Formula  Space group  Case  Theory  Remark  Result
LiZn3  P63/mmc  -  DFT (PBEsol)  -  density of electronic states g(E) within roughly 0.2 eV on either side of the Fermi level 0.242 states/eV per atom
Sc₃ZnN  P6₃/m, hexagonal  -  DFT (PBEsol)  -  density of electronic states g(E) within roughly 0.2 eV on either side of the Fermi level 0.502 states/eV per atom; G_H 33.54 GPa; polycrystalline Young's modulus (Hill) 88.91 GPa; stiffness matrix element C11 168.8 GPa; stiffness matrix element C12 58.35 GPa; stiffness matrix element C13 30.39 GPa
Cu₇Ga  Fm3̄m, cubic  -  vdW-DF3-opt1  doubtful: the k-mesh, or the interpolation on it, may be too coarse  density of electronic states g(E) within roughly 0.2 eV on either side of the Fermi level 0.251 states/eV per atom
LiMoOsGa  F4̄3m, cubic  lattice parameters set to LiMoOsAl values  DFT (PBEsol)  -  density of electronic states g(E) within roughly 0.2 eV on either side of the Fermi level 0.136 states/eV per atom
TaPd2Ni  P4/mmm  -1.2% biaxial strain in the (001) plane  HSE03  -  density of electronic states g(E) within roughly 0.2 eV on either side of the Fermi level 0.689 states/eV per atom; spin polarisation in the vicinity of the Fermi level 80.14 %; maximum local spin moment 0.446 μB; E(ε) − E(0) 4.375 meV atom⁻¹; average in-plane stress (tensile positive) -4.102 GPa
ThAu2In  -  (110) film, about 12 Å thick, with Ag for the outermost Au  HSEsol  -  density of electronic states g(E) within roughly 0.2 eV on either side of the Fermi level 0.392 states/eV per atom
Sn₇C  Pmm2, orthorhombic  +1.5% [001] uniaxial strain  DFT-LDA  -  density of electronic states g(E) within roughly 0.2 eV on either side of the Fermi level 0.217 states/eV per atom; E(ε) − E(0) 1.233 meV atom⁻¹; σ_uniaxial (tensile > 0) 0.911 GPa
AgCu₂Al  Pmmn, orthorhombic  -  GAM  -  density of electronic states g(E) within roughly 0.2 eV on either side of the Fermi level 0.326 states/eV per atom
Ti₄ZrRh  P4/mmm, tetragonal  -  HISS  -  density of electronic states g(E) within roughly 0.2 eV on either side of the Fermi level 0.529 states/eV per atom
Mg2CdTe3  I4/mmm  -  DFT (PBEsol)  -  density of electronic states g(E) within roughly 0.2 eV on either side of the Fermi level 0.221 states/eV per atom
Ti6CoPt  I4/mmm  -  DFT-LDA  -  density of electronic states g(E) within roughly 0.2 eV on either side of the Fermi level 1.234 states/eV per atom
EuZnSbF  P4/nmm  -  PBEsol+SOC  -  density of electronic states g(E) within roughly 0.2 eV on either side of the Fermi level 1.266 states/eV per atom; maximum local spin moment 6.576 μB; largest single-atom μ_orb (magnitude) 0.206 μB
AgAl  Pm3̄m, cubic  -  TPSS  -  density of electronic states g(E) within roughly 0.2 eV on either side of the Fermi level 0.442 states/eV per atom; average v_F 8.089 10⁵ m/s
ZrTi₄Co  P4/mmm, tetragonal  -  r²SCAN+rVV10  -  density of electronic states g(E) within roughly 0.2 eV on either side of the Fermi level 0.937 states/eV per atom; spin polarisation in the vicinity of the Fermi level -3.31 %; maximum local spin moment 1.178 μB
Sn₅Ge₄Si  Imm2, orthorhombic  -  BLYP  -  density of electronic states g(E) within roughly 0.2 eV on either side of the Fermi level 0.139 states/eV per atom
(112̄0)-oriented Y₄Ag₂InGa surface  R3̄m, rhombohedral  7.7 Å thick film  r2SCAN meta-GGA  -  density of electronic states g(E) within roughly 0.2 eV on either side of the Fermi level 0.687 states/eV per atom
LaPd  Pnma, orthorhombic  -  DFT (PBEsol)  -  density of electronic states g(E) within roughly 0.2 eV on either side of the Fermi level 0.719 states/eV per atom; G_H 19.76 GPa; polycrystalline Young's modulus (Hill) 54.62 GPa; isotropic Poisson ratio (VRH) 0.382; polycrystalline longitudinal sound velocity 3.524 km s⁻¹; transverse elastic wave velocity in the polycrystal 1.541 km s⁻¹
Sc3Co4Hg  R-3m  on the lattice of Sc3Co4Zn  MS1  -  density of electronic states g(E) within roughly 0.2 eV on either side of the Fermi level 0.495 states/eV per atom
Mo3Fe  Pm-3n  -  r2SCAN meta-GGA  -  density of electronic states g(E) within roughly 0.2 eV on either side of the Fermi level 0.720 states/eV per atom; G_H 108.8 GPa; polycrystalline Young's modulus (Hill) 283.0 GPa; stiffness matrix element C11 483.4 GPa; stiffness matrix element C12 112.5 GPa; stiffness matrix element C44 74.98 GPa
W2IrRh  P4/mmm  -  HSE06 hybrid DFT  -  density of electronic states g(E) within roughly 0.2 eV on either side of the Fermi level 0.346 states/eV per atom; average v_F 8.922 10⁵ m/s
Mn₃FeZn₂Al₂  Fmmm, orthorhombic  -  AM05  -  density of electronic states g(E) within roughly 0.2 eV on either side of the Fermi level 0.598 states/eV per atom; spin polarisation in the vicinity of the Fermi level -39.92 %; maximum local spin moment 2.537 μB
MoPdGe₂Si₂  R3̄m, rhombohedral  -  DFT-LDA  -  density of electronic states g(E) within roughly 0.2 eV on either side of the Fermi level 0.567 states/eV per atom
NbSnPtS₆  P3m1, trigonal  [11̄00], [112̄0] shear strain component = +2.25%  HSE06 hybrid DFT  -  density of electronic states g(E) within roughly 0.2 eV on either side of the Fermi level 0.181 states/eV per atom
Sc₄In₃Te  Cmmm, orthorhombic  -  vdW-DF-cx  -  density of electronic states g(E) within roughly 0.2 eV on either side of the Fermi level 0.744 states/eV per atom
VB3  R-3m  -  DFT (PBEsol)  -  density of electronic states g(E) within roughly 0.2 eV on either side of the Fermi level 0.246 states/eV per atom; G_H 180.8 GPa; polycrystalline Young's modulus (Hill) 436.3 GPa; stiffness matrix element C11 584.6 GPa; stiffness matrix element C12 123.7 GPa; stiffness matrix element C13 172.4 GPa
L11 PtCu  -  (101̄0)-plane biaxial strain: -1.6%  DFT-LDA  -  density of electronic states g(E) within roughly 0.2 eV on either side of the Fermi level 0.408 states/eV per atom; average v_F 7.628 10⁵ m/s; E(ε) − E(0) 8.493 meV atom⁻¹; average in-plane stress (tensile positive) -6.535 GPa
Ga₃AlN₂As₂  Cm, monoclinic  lattice parameters set to Ga₃AlN₂P₂ values  DFT-LDA  -  density of electronic states g(E) within roughly 0.2 eV on either side of the Fermi level 0.059 states/eV per atom
Er2Ni2Sn  Immm  on the lattice of Y2Ni2Sn  DFT (PBEsol)  -  density of electronic states g(E) within roughly 0.2 eV on either side of the Fermi level 3.020 states/eV per atom; spin polarisation in the vicinity of the Fermi level -81.82 %; maximum local spin moment 2.542 μB
GaAlPBi  Pmn2₁, orthorhombic  -  DFT-LDA  -  density of electronic states g(E) within roughly 0.2 eV on either side of the Fermi level 0.067 states/eV per atom
YGaI  P-3m1  sheet, 1 layer  rSCAN  -  density of electronic states g(E) within roughly 0.2 eV on either side of the Fermi level 0.212 states/eV per atom
AlPdAu₆  I4/mmm, tetragonal  -  DFT (PBEsol)  -  density of electronic states g(E) within roughly 0.2 eV on either side of the Fermi level 0.301 states/eV per atom; G_H 36.17 GPa; polycrystalline Young's modulus (Hill) 101.5 GPa; stiffness matrix element C11 206.2 GPa; stiffness matrix element C12 168.6 GPa; stiffness matrix element C13 152.1 GPa
Pt2PdTe6  -  (11-20) film, about 10 Å thick ({10-10} on the underlying hexagonal axes)  HSE06 hybrid DFT  doubtful  density of electronic states g(E) within roughly 0.2 eV on either side of the Fermi level 0.201 states/eV per atom